DD-RSH-CAM with spin-orbit coupling run on monoclinic magnesium metagermanate (MgGeO₃) in No. 11 finished: computed smallest vertical gap relative to the band gap Eg, both from DD-RSH-CAM = 0.05 eV
DD-RSH-CAM with spin-orbit coupling run on tetragonal Zn₃Se₂Cl₂ in No. 115 finished: computed smallest vertical gap relative to the band gap Eg, both from DD-RSH-CAM = 0.00 eV
DD-RSH-CAM with spin-orbit coupling run on orthorhombic Rb₃Na₂SiP₃ in No. 64 finished: computed smallest vertical gap relative to the band gap Eg, both from DD-RSH-CAM = 0.19 eV
DD-RSH-CAM with spin-orbit coupling run on monoclinic ZnBe₂Si₃N₆ in No. 5 finished: computed smallest vertical gap relative to the band gap Eg, both from DD-RSH-CAM = 0.00 eV
DD-RSH-CAM with spin-orbit coupling run on La2CuInSe5 in Pnma finished: computed smallest vertical gap relative to the band gap Eg, both from DD-RSH-CAM = 0.00 eV
DD-RSH-CAM with spin-orbit coupling run on tetragonal AgMg₂AlS₄ in No. 121 finished: computed smallest vertical gap relative to the band gap Eg, both from DD-RSH-CAM = 0.20 eV
DD-RSH-CAM run on Ca3N2 in R-3c finished: computed smallest vertical gap relative to the band gap Eg, both from DD-RSH-CAM = 0.07 eV
DD-RSH-CAM with spin-orbit coupling run on orthorhombic copper zinc silicon selenide finished: computed smallest vertical gap relative to the band gap Eg, both from DD-RSH-CAM = 0.00 eV
DD-RSH-CAM with spin-orbit coupling run on CaHf(AsO4)2 in C2/m finished: computed smallest vertical gap relative to the band gap Eg, both from DD-RSH-CAM = 0.06 eV
DD-RSH-CAM run on orthorhombic Tb₂SiO₄Se in No. 57 (remark: 4f levels left out) finished: computed smallest vertical gap relative to the band gap Eg, both from DD-RSH-CAM = 0.00 eV
DD-RSH-CAM with spin-orbit coupling run on orthorhombic MgGa₂GeN₄ in No. 31 finished: computed smallest vertical gap relative to the band gap Eg, both from DD-RSH-CAM = 0.00 eV
DD-RSH-CAM run on rhombohedral Al₂(CN₂)₃ in No. 167 finished: computed smallest vertical gap relative to the band gap Eg, both from DD-RSH-CAM = 0.03 eV